Calculated properties

Na2Se3Si (Cmc2_1), (001)-plane biaxial strain: -0.5% by hybrid DFT (HSE06) -> longest Na bond length in the first coordination shell 3.191 Å, strain perpendicular to the (001) plane 0.358 %